At the PBEsol level, monoclinic Ca2Co2BSi [C2/m] shows a unit cell volume of 208.4 Å³ and a number of formula units Z of 2.
According to PBEsol, monoclinic Na2CdSnSTe3 [Cm] has a unit cell volume of 511.2 Å³, a number of formula units Z of 2 and a volume per atom of 31.95 Å³.
At the r2SCAN level, TlZnF3 [Pm-3m] shows a cell volume V (5 atoms) of 70.00 Å³.
At the MACE-MPA-0 (machine-learned potential) level, tetragonal Ni2MnFe [P4/mmm] shows a unit cell volume (4 atoms) of 46.29 Å³ and a volume per atom of 11.57 Å³.
According to optB88-vdW, trigonal AgZrSe2 [P-3m1] has a unit cell volume (4 atoms) of 87.56 Å³ and a volume per atom of 21.89 Å³.
According to HSEsol, monoclinic Sc2SiSe [C2/m] has a unit cell volume (8 atoms) of 159.7 Å³.
According to r2SCAN, monoclinic SnHfSi2O8 [P2/m] has a volume of the unit cell (12 atoms) of 119.7 Å³.
At the r2SCAN+U level, triclinic Fe5(PO4)4 [P-1] shows a volume of the conventional unit cell of 304.8 Å³ and a number of formula units Z of 1.
According to r2SCAN, tetragonal CsBa2Pd2Si15 [I-4] has a unit cell volume (Z = 4) of 1705 Å³ and a volume per atom of 21.31 Å³.
According to optB88-vdW, D03 Fe3Ge has a cell volume (Z = 4) of 186.7 Å³ and a volume per atom of 11.67 Å³.
According to r2SCAN, Bi2O2Se [P-3m1] has a cell volume of 97.05 Å³ and a number of formula units Z of 1.
According to PBEsol, monoclinic Nb5Rh [C2/m] has a conventional cell volume (Z = 2) of 201.4 Å³ and a volume per atom of 16.78 Å³.
According to r2SCAN, Mg4Zr4CuPd7 [Cm] has a unit cell volume of 567.1 Å³, a number of atoms in the cell of 32 and a volume per atom of 17.72 Å³.
At the r2SCANh level, rhombohedral Ga31SbAs8P24 [R3m] shows a volume of the unit cell (hexagonal axes, 192 atoms) of 4022 Å³.
According to r2SCAN, hexagonal Hf5ZrN6 [P63/mmc] has a cell volume (24 atoms) of 281.0 Å³.
At the rigid-ion Morse (force field) level, monoclinic MgO [Cm] shows a cell volume of 193.8 Å³, a number of formula units Z of 8 and a volume per atom of 12.12 Å³.